Li2InSbS4 (P2/m) / r2SCAN shifted to the HSE06 gap / computed onset above band gap 0.87 eV / onset of direct absorption at 10 per μm 2.53 eV / direct absorption at 589 nm 0.00 per μm / efficiency of an ideal solar cell 0.5 μm thick by direct absorption 10.1 %
KHSe3 (P-1) / r2SCAN+rVV10 shifted to the HSE06 gap / computed onset above band gap 0.22 eV / onset of direct absorption at 10 per μm 2.72 eV / direct absorption at 589 nm 1.1 per μm / efficiency of an ideal solar cell 0.5 μm thick by direct absorption 18.0 %
BaCu₂Se₄Zr (No. 23) / r2SCAN+rVV10 shifted to the HSE06 gap / computed onset above band gap 0.24 eV / onset of direct absorption at 10 per μm 2.54 eV / direct absorption at 589 nm 2.8 per μm / efficiency of an ideal solar cell 0.5 μm thick by direct absorption 18.8 %
Ag₂In₂S₅Zn (No. 8) / r2SCAN shifted to the HSE06 gap / computed onset above band gap 0.41 eV / onset of direct absorption at 10 per μm 3.02 eV / direct absorption at 589 nm 4.6 per μm / efficiency of an ideal solar cell 0.5 μm thick by direct absorption 26.0 %
Sm3CoAlS7 (P63) / r2SCAN shifted to the HSE06 gap (remark: 4f levels left out) / computed onset above band gap 0.22 eV / direct absorption at 589 nm 0.44 per μm / efficiency of an ideal solar cell 0.5 μm thick by direct absorption 18.2 %
AlCrS₄Zn (No. 74) / r2SCAN shifted to the HSE06 gap / computed onset above band gap 0.28 eV / onset of direct absorption at 10 per μm 3.26 eV / direct absorption at 589 nm 0.00 per μm / efficiency of an ideal solar cell 0.5 μm thick by direct absorption 5.9 %
AsCa₂NiO₆ (No. 11) / r2SCAN+U shifted to the HSE06 gap / computed onset above band gap 0.08 eV / onset of direct absorption at 10 per μm 1.32 eV / direct absorption at 589 nm 23 per μm / efficiency of an ideal solar cell 0.5 μm thick by direct absorption 30.1 %
GeWO4 (C2/c) / r2SCAN+U shifted to the HSE06 gap / computed onset above band gap 0.06 eV / onset of direct absorption at 10 per μm 3.13 eV / direct absorption at 589 nm 0.00 per μm / efficiency of an ideal solar cell 0.5 μm thick by direct absorption 9.2 %
AlTeS3 (P21/c) / r2SCAN+rVV10 shifted to the HSE06 gap / computed onset above band gap 0.02 eV / onset of direct absorption at 10 per μm 0.78 eV / efficiency of an ideal solar cell 0.5 μm thick by direct absorption 24.6 %
CaP (No. 187) / r2SCAN shifted to the HSE06 gap / computed onset above band gap 1.15 eV / onset of direct absorption at 10 per μm 2.26 eV / direct absorption at 589 nm 1.0 per μm / efficiency of an ideal solar cell 0.5 μm thick by direct absorption 8.5 %
Br₆CuRb₂Rh (No. 164) / r2SCAN+rVV10 shifted to the HSE06 gap / computed onset above band gap 0.01 eV / onset of direct absorption at 10 per μm 1.93 eV / efficiency of an ideal solar cell 0.5 μm thick by direct absorption 29.4 %
β-O₄Sr₂V / r2SCAN+U shifted to the HSE06 gap / computed onset above band gap 0.21 eV / onset of direct absorption at 10 per μm 5.63 eV / direct absorption at 589 nm 0.00 per μm / efficiency of an ideal solar cell 0.5 μm thick by direct absorption 4.7 %
ordered Pb₂AsS₃I₀.₅Cl₀.₅ (No. 31) / r2SCAN shifted to the HSE06 gap + spin-orbit coupling / computed onset above band gap 0.12 eV / onset of direct absorption at 10 per μm 2.74 eV / direct absorption at 589 nm 0.00 per μm / efficiency of an ideal solar cell 0.5 μm thick by direct absorption 15.6 %
HgP₂Sr₂ (No. 36) / r2SCAN+rVV10 shifted to the HSE06 gap / computed onset above band gap 0.26 eV / onset of direct absorption at 10 per μm 2.08 eV / direct absorption at 589 nm 10 per μm / efficiency of an ideal solar cell 0.5 μm thick by direct absorption 26.5 %
Bi₂CaO₁₀P₂ (No. 43) / r2SCAN shifted to the HSE06 gap + spin-orbit coupling / computed onset above band gap 0.03 eV / onset of direct absorption at 10 per μm 3.13 eV / direct absorption at 589 nm 0.00 per μm / efficiency of an ideal solar cell 0.5 μm thick by direct absorption 8.4 %
Ag₂Br₆ILi (No. 1) / r2SCAN+rVV10 shifted to the HSE06 gap / computed onset above band gap 0.02 eV / onset of direct absorption at 10 per μm 1.56 eV / efficiency of an ideal solar cell 0.5 μm thick by direct absorption 32.4 %